DFT results

compound & symmetry & case & functional & remark & result \\
\hline
HfTaSb & I4/mmm & - & DFT-r2SCAN & - & ε2 at 0.5 eV excluding the intraband (Drude) term 49; ε2 at 0.75 eV excluding the intraband (Drude) term 27; ε2 at 1 eV excluding the intraband (Drude) term 28; ε2 at 1.25 eV excluding the intraband (Drude) term 28; ε2 at 1.5 eV excluding the intraband (Drude) term 24; ε2 at 2 eV excluding the intraband (Drude) term 19 \\
MoSCl3 & C2/c, #15 & - & r2SCAN+U+rVV10 & - & Curie–Weiss θ -1160 K \\
Sc5GeS5 & C2/m & - & DFT-r2SCAN & - & worst-axis resistivity scaling figure of merit ρ0 × λ 38.2 ×10⁻¹⁶ Ω m² \\
Rb4SbBr & C2/c, #15 & - & r2SCAN+rVV10 & - & Rb 4p PDOS per atom integrated over occupied states 6.0; band center ε_4p − E_VBM of occupied Rb states -12.34 eV; Sb 5s PDOS per atom integrated over occupied states 1.8; band center ε_5s − E_VBM of occupied Sb states -7.25 eV; Sb 5p PDOS per atom integrated over occupied states 4.7; band center ε_5p − E_VBM of occupied Sb states -0.34 eV \\
Mn2Co3In & Cmmm, #65 & - & optPBE-vdW & - & computed energy band gap 0.00 eV \\
ZrMoSe4 & Cm, #8 & - & LDA (VWN) & - & DOS within ~0.4 eV of EF 0.611 states/eV per atom \\
NiPS4 & C2/m, #12 & - & r2SCAN+rVV10 & - & Ni local moment 0.70 Bohr magnetons \\
Be2Ge2PSbAs2 & P1, #1 & P1 configuration, 58% heteroatomic pairs & DFT-PBEsol & doubtful: it relaxed to a cell whose proportions differ from the given one's by over 8% & average volume per atom 20.2 A^3/atom \\
Cs2Cu2HfSe4 & C222, #21 & - & r2SCAN+rVV10 & - & computed energy band gap 2.08 eV \\
InGa3AsPSb2 & I2_12_12_1, #24 & - & PBEsol+D3(BJ) & doubtful: it includes the strain energy of another functional's geometry & E_form -0.12 eV atom⁻¹ \\
GaBNSb & P3m1, #156 & - & PET-OMat-S (machine-learned potential) & - & average volume per atom 15.6 A^3/atom \\
F-43m GaP(111)B on R-3m YOF(0001) & - & - & r2SCAN+rVV10 & - & interface separation energy 0.501 J m⁻²; minimum interfacial distance 1.92 Å; dipole-induced potential shift at the interface 0.662 eV \\
Sr4Fe3InO12 & Im-3m, #229 & - & r2SCAN+U & - & ε1 at 633 nm 3.8; ε2 at 633 nm 2.8 \\
LiGaSTe & Cc & - & DFT-PBEsol & without LO-TO splitting & highest Γ-point phonon frequency 382 cm^-1 \\
ZnS (zinc monosulfide) & P6_3mc, #186 & - & DFT-r2SCAN & signs depend on the cell's orientation & SHG coefficient d33 11.5 pm/V; SHG coefficient d31 -5.55 pm/V \\
Al4N3P & Cm, #8 & - & DFT-PBEsol & - & softest optical mode frequency at q = 0 (negative if unstable) 140.6 cm^-1 \\